Calculated properties

Task: estimate the DFT (r2SCAN) result for MnNiCo6B4 in Amm2.
Answer: average distance between Ni and its 15 nearest neighbours 2.454 Å